DFT results

We ran r2SCAN+rVV10 with HSE06 band edges on a CaO<sub>2</sub>(001) (I4/mmm)/La<sub>2</sub>SiO<sub>5</sub>(100) (P2<sub>1</sub>/c) heterostructure and found that its valence band discontinuity ΔE<sub>v</sub> (positive if higher in CaO<sub>2</sub>) is 0.412 eV.

We ran r2SCAN+rVV10 with HSE06 band edges on a CuCl(110) (F-43m)/SiGe(110) (F-43m) heterostructure (remark: this method missed its lab check) and found that its valence band discontinuity ΔE<sub>v</sub> (positive if higher in CuCl) is -2.21 eV.

When an InGaP<sub>2</sub>(112) (P-4m2) [zincblende (110)]/Rb<sub>2</sub>Se(110) (Fm-3m) heterostructure is calculated with r2SCAN+rVV10 with HSE06 band edges, the valence band discontinuity ΔE<sub>v</sub> (positive if higher in InGaP<sub>2</sub>) is 0.892 eV and the conduction band discontinuity ΔE<sub>c</sub> (positive if higher in InGaP<sub>2</sub>) is 0.0416 eV.

We ran r2SCAN+rVV10 with HSE06 band edges on a CdGeAs<sub>2</sub>(110) (I-42d)/ZnSnAs<sub>2</sub>(110) (I-42d) heterostructure and found that its valence band discontinuity ΔE<sub>v</sub> (positive if higher in CdGeAs<sub>2</sub>) is -0.00867 eV and its conduction band discontinuity ΔE<sub>c</sub> (positive if higher in CdGeAs<sub>2</sub>) is -0.198 eV.